DFT results

According to DFT-r2SCAN, Mg2Ru3O8 (C2/m) has a conventional cell volume (26 atoms) of 287.0 Å³.
At the BLYP level, sylvite (potassium chloride) shows a conventional cell volume (Z = 4) of 270.6 Å³.
According to DFT-PBEsol, V₃Mn₂ReCo₃Pt₃ (No. 2) (remark: doubtful) has a conventional cell volume of 149.6 Å³ and a number of atoms in the cell of 12.
At the vdW-DF-cx level, BiTiSbO₆ (No. 149) shows a conventional cell volume (9 atoms) of 117.8 Å³.
At the DFT (LDA) level, AlSi₂TaO₈ (No. 119) shows a conventional cell volume (24 atoms) of 229.4 Å³ and a volume per atom of 9.558 Å³.
According to DFT-r2SCAN, Cu₂ZnIn₂Se₃S₂ (No. 8) has a conventional cell volume of 456.2 Å³ and a number of formula units Z of 2.
At the DFT-PBEsol level, In2AlGaO6 (Cm) shows a conventional cell volume of 242.3 Å³ and a number of atoms in the cell of 20.
At the DFT-PBE level, HfSi₅Ge₆ (No. 8) shows a conventional cell volume of 556.0 Å³ and a number of formula units Z of 2.
According to DFT-PBEsol, K2PbZnAs2 (P-6m2) has a conventional cell volume of 185.0 Å³, a number of formula units Z of 1 and a volume per atom of 30.84 Å³.
At the DFT-r2SCAN level, Zr2TiPd4P4 (Pm) shows a conventional cell volume (11 atoms) of 179.3 Å³.
According to DFT-PBEsol, alpha″-Fe₈N has a conventional cell volume of 191.1 Å³ and a number of atoms in the cell of 18.
At the TPSS level, Fr₂ScAgCl₆ (No. 225) shows a conventional cell volume of 1193 Å³ and a number of formula units Z of 4.